r2SCAN gives YCu2GaAl (No. 129) a per-atom electron population of the occupied Y(4d) states of 2.1, a DOS-weighted average of E − EF over occupied Y 4d states of -2.21 eV, a per-atom electron population of the occupied Cu(3d) states of 9.7, a DOS-weighted average of E − EF over occupied Cu 3d states of -3.45 eV, a per-atom electron population of the occupied Ga(4s) states of 1.3 and a DOS-weighted average of E − EF over occupied Ga 4s states of -6.69 eV. r2SCAN gives CaMgCu4 (No. 216) a per-atom electron population of the occupied Cu(3d) states of 9.8 and a DOS-weighted average of E − EF over occupied Cu 3d states of -3.06 eV. r2SCAN gives YRhP (No. 198) a per-atom electron population of the occupied Y(4d) states of 2.1, a DOS-weighted average of E − EF over occupied Y 4d states of -2.56 eV, a per-atom electron population of the occupied Rh(4d) states of 8.4, a DOS-weighted average of E − EF over occupied Rh 4d states of -2.99 eV, a per-atom electron population of the occupied P(3p) states of 3.6 and a DOS-weighted average of E − EF over occupied P 3p states of -4.36 eV. r2SCAN gives PtB (platinum monoboride) (No. 166) a per-atom electron population of the occupied Pt(5d) states of 8.7, a DOS-weighted average of E − EF over occupied Pt 5d states of -4.20 eV, a per-atom electron population of the occupied B(2p) states of 2.4 and a DOS-weighted average of E − EF over occupied B 2p states of -5.72 eV. r2SCAN+rVV10 gives AgTeSeCl (No. 14) a per-atom electron population of the occupied Ag(4d) states of 9.9, an occupied Ag 4d band center relative to the valence band maximum of -2.99 eV, a per-atom electron population of the occupied Te(5s) states of 1.9, an occupied Te 5s band center relative to the valence band maximum of -10.95 eV, a per-atom electron population of the occupied Te(5p) states of 3.7 and an occupied Te 5p band center relative to the valence band maximum of -3.02 eV. r2SCAN+rVV10 predicts that RbTlCl2 (No. 123) has a per-atom electron population of the occupied Rb(4p) states of 6.0, an occupied Rb 4p band center relative to the valence band maximum of -9.62 eV, a per-atom electron population of the occupied Tl(6s) states of 1.9, an occupied Tl 6s band center relative to the valence band maximum of -3.66 eV, a per-atom electron population of the occupied Tl(6p) states of 0.8 and a per-atom electron population of the occupied Cl(3p) states of 5.6. r2SCAN+rVV10 predicts that La3SbSe6 (No. 36) has a per-atom electron population of the occupied La(5d) states of 1.8, a per-atom electron population of the occupied La(4f) states of 0.2, an occupied La 4f band center relative to the valence band maximum of -1.33 eV, a per-atom electron population of the occupied Sb(5s) states of 1.9, an occupied Sb 5s band center relative to the valence band maximum of -8.36 eV and a per-atom electron population of the occupied Sb(5p) states of 2.4. r2SCAN predicts that Li2ScInO4 (P2/m) has a per-atom electron population of the occupied O(2p) states of 5.1 and an occupied O 2p band center relative to the valence band maximum of -1.61 eV. r2SCAN predicts that BaPr2Sc2O7 (No. 136) has a per-atom electron population of the occupied Ba(5p) states of 5.9, an occupied Ba 5p band center relative to the valence band maximum of -10.64 eV, a per-atom electron population of the occupied Pr(5d) states of 1.2, an occupied Pr 5d band center relative to the valence band maximum of -1.99 eV, a per-atom electron population of the occupied Sc(3d) states of 1.2 and an occupied Sc 3d band center relative to the valence band maximum of -2.12 eV. r2SCAN predicts that Y6In2CO (No. 225) has a per-atom electron population of the occupied C(2p) states of 3.3, a DOS-weighted average of E − EF over occupied C 2p states of -2.71 eV, a per-atom electron population of the occupied O(2p) states of 4.9 and a DOS-weighted average of E − EF over occupied O 2p states of -6.21 eV. r2SCAN gives TaCoGe (No. 62) a per-atom electron population of the occupied Ta(5d) states of 4.1, a DOS-weighted average of E − EF over occupied Ta 5d states of -2.95 eV, a per-atom electron population of the occupied Co(3d) states of 8.0, a DOS-weighted average of E − EF over occupied Co 3d states of -1.97 eV, a per-atom electron population of the occupied Ge(4s) states of 1.3 and a DOS-weighted average of E − EF over occupied Ge 4s states of -10.22 eV. r2SCAN+rVV10 predicts that La3Pd3Bi4 (No. 220) has a per-atom electron population of the occupied La(5d) states of 2.1, a DOS-weighted average of E − EF over occupied La 5d states of -2.01 eV, a per-atom electron population of the occupied La(4f) states of 0.2, a DOS-weighted average of E − EF over occupied La 4f states of -1.63 eV, a per-atom electron population of the occupied Pd(4d) states of 9.3 and a DOS-weighted average of E − EF over occupied Pd 4d states of -2.98 eV. r2SCAN predicts that La10GaSi5 (No. 5) has a per-atom electron population of the occupied La(5d) states of 2.2, a DOS-weighted average of E − EF over occupied La 5d states of -1.61 eV, a per-atom electron population of the occupied La(4f) states of 0.1, a DOS-weighted average of E − EF over occupied La 4f states of -1.25 eV, a per-atom electron population of the occupied Ga(4s) states of 1.1 and a DOS-weighted average of E − EF over occupied Ga 4s states of -5.89 eV. r2SCAN predicts that Dy3Cu4Ge4 (No. 71) has a per-atom electron population of the occupied Ge(4p) states of 3.3 and a DOS-weighted average of E − EF over occupied Ge 4p states of -2.95 eV. r2SCAN predicts that BaRhIn3 (No. 62) has a per-atom electron population of the occupied Ba(5p) states of 5.9, a DOS-weighted average of E − EF over occupied Ba 5p states of -13.79 eV, a per-atom electron population of the occupied Rh(4d) states of 8.5, a DOS-weighted average of E − EF over occupied Rh 4d states of -2.14 eV, a per-atom electron population of the occupied In(5s) states of 1.2 and a DOS-weighted average of E − EF over occupied In 5s states of -5.40 eV. r2SCAN gives La2Au4Ge3Sb (No. 115) a per-atom electron population of the occupied La(5d) states of 2.1, a DOS-weighted average of E − EF over occupied La 5d states of -2.70 eV, a per-atom electron population of the occupied La(4f) states of 0.2, a DOS-weighted average of E − EF over occupied La 4f states of -1.87 eV, a per-atom electron population of the occupied Au(5d) states of 9.6 and a DOS-weighted average of E − EF over occupied Au 5d states of -5.25 eV. r2SCAN+rVV10 predicts that KIrH2Cl8 (P-1) has a per-atom electron population of the occupied Cl(3p) states of 5.3 and an occupied Cl 3p band center relative to the valence band maximum of -2.26 eV. r2SCAN gives Ag2Cr3TaS8 (P1) a per-atom electron population of the occupied Ag(4d) states of 9.8, an occupied Ag 4d band center relative to the valence band maximum of -3.42 eV, a per-atom electron population of the occupied Cr(3d) states of 4.7, an occupied Cr 3d band center relative to the valence band maximum of -2.22 eV, a per-atom electron population of the occupied Ta(5d) states of 3.5 and a per-atom electron population of the occupied S(3p) states of 4.6. r2SCAN gives SrNbO2N (strontium niobium oxynitride) (No. 99) a per-atom electron population of the occupied Nb(4d) states of 2.9, an occupied Nb 4d band center relative to the valence band maximum of -3.44 eV, a per-atom electron population of the occupied O(2p) states of 5.0, an occupied O 2p band center relative to the valence band maximum of -3.09 eV, a per-atom electron population of the occupied N(2p) states of 4.2 and an occupied N 2p band center relative to the valence band maximum of -1.09 eV. r2SCAN gives CrMnRhSi (No. 216) a per-atom electron population of the occupied Cr(3d) states of 5.3, a DOS-weighted average of E − EF over occupied Cr 3d states of -2.78 eV, a per-atom electron population of the occupied Mn(3d) states of 5.6, a DOS-weighted average of E − EF over occupied Mn 3d states of -3.50 eV, a per-atom electron population of the occupied Rh(4d) states of 8.4 and a DOS-weighted average of E − EF over occupied Rh 4d states of -4.06 eV. r2SCAN gives calciotantite (CaTa4O11) a per-atom electron population of the occupied Ta(5d) states of 2.3, an occupied Ta 5d band center relative to the valence band maximum of -3.68 eV, a per-atom electron population of the occupied O(2p) states of 4.9 and an occupied O 2p band center relative to the valence band maximum of -2.27 eV. r2SCAN predicts that Ti3AuC (No. 11) has a per-atom electron population of the occupied Ti(3d) states of 2.9, a DOS-weighted average of E − EF over occupied Ti 3d states of -1.94 eV, a per-atom electron population of the occupied Au(5d) states of 9.5, a DOS-weighted average of E − EF over occupied Au 5d states of -5.26 eV, a per-atom electron population of the occupied C(2p) states of 3.4 and a DOS-weighted average of E − EF over occupied C 2p states of -3.59 eV. r2SCAN+rVV10 predicts that Ac4ThP5 (No. 87) has a per-atom electron population of the occupied Ac(6d) states of 2.0, a per-atom electron population of the occupied Ac(5f) states of 0.4, a DOS-weighted average of E − EF over occupied Ac 5f states of -3.32 eV, a per-atom electron population of the occupied Th(6d) states of 2.4, a per-atom electron population of the occupied Th(5f) states of 0.5 and a DOS-weighted average of E − EF over occupied Th 5f states of -1.98 eV. r2SCAN+rVV10 predicts that C13H18N6O (No. 2) has a per-atom electron population of the occupied C(2p) states of 2.7, an occupied C 2p band center relative to the valence band maximum of -5.42 eV, a per-atom electron population of the occupied H(1s) states of 0.7, an occupied H 1s band center relative to the valence band maximum of -5.76 eV, a per-atom electron population of the occupied O(2p) states of 4.8 and an occupied O 2p band center relative to the valence band maximum of -3.56 eV. r2SCAN+rVV10 predicts that Sc3Te4 (No. 12) has a per-atom electron population of the occupied Sc(3d) states of 1.8, a DOS-weighted average of E − EF over occupied Sc 3d states of -2.90 eV, a per-atom electron population of the occupied Te(5s) states of 1.8, a DOS-weighted average of E − EF over occupied Te 5s states of -11.80 eV, a per-atom electron population of the occupied Te(5p) states of 4.7 and a DOS-weighted average of E − EF over occupied Te 5p states of -3.40 eV. r2SCAN+rVV10 predicts that Y5BiSb4 (No. 71) has a per-atom electron population of the occupied Y(4d) states of 2.0, a per-atom electron population of the occupied Bi(6s) states of 1.6, a DOS-weighted average of E − EF over occupied Bi 6s states of -10.80 eV, a per-atom electron population of the occupied Bi(6p) states of 3.9, a DOS-weighted average of E − EF over occupied Bi 6p states of -2.17 eV and a per-atom electron population of the occupied Sb(5s) states of 1.5. r2SCAN gives Co12Ni17 (No. 217) a per-atom electron population of the occupied Co(3d) states of 7.7, a DOS-weighted average of E − EF over occupied Co 3d states of -3.21 eV, a per-atom electron population of the occupied Ni(3d) states of 8.8 and a DOS-weighted average of E − EF over occupied Ni 3d states of -2.25 eV. r2SCAN gives Ni2HfGe (No. 194) a per-atom electron population of the occupied Ge(4p) states of 3.2 and a DOS-weighted average of E − EF over occupied Ge 4p states of -4.15 eV. r2SCAN gives Nd3Co13B2 (No. 191) a per-atom electron population of the occupied Nd(5d) states of 2.5, a DOS-weighted average of E − EF over occupied Nd 5d states of -2.86 eV, a per-atom electron population of the occupied Co(3d) states of 7.8, a DOS-weighted average of E − EF over occupied Co 3d states of -2.57 eV, a per-atom electron population of the occupied B(2p) states of 2.7 and a DOS-weighted average of E − EF over occupied B 2p states of -3.96 eV. r2SCAN+U predicts that FrZnNiF6 (Imma) has a per-atom electron population of the occupied Zn(3d) states of 9.9, an occupied Zn 3d band center relative to the valence band maximum of -3.25 eV, a per-atom electron population of the occupied Ni(3d) states of 7.9, an occupied Ni 3d band center relative to the valence band maximum of -3.04 eV, a per-atom electron population of the occupied F(2p) states of 5.7 and an occupied F 2p band center relative to the valence band maximum of -2.78 eV. r2SCAN predicts that LaPd2BiAs (No. 129) has a per-atom electron population of the occupied As(4p) states of 3.5 and a DOS-weighted average of E − EF over occupied As 4p states of -3.78 eV. r2SCAN predicts that CaNiRhAs2 (No. 129) has a per-atom electron population of the occupied As(4p) states of 3.8 and a DOS-weighted average of E − EF over occupied As 4p states of -4.31 eV.